DFT results

Calculations on the (101) surface of TaNiB2 (Pnma) (no spin) with r²SCAN yield an E_surf of 3.1 J/m². With r2SCAN+rVV10, we obtain for the (021) surface of Rb2AgVSe4 (Fddd) an E_surf of 0.1 J/m².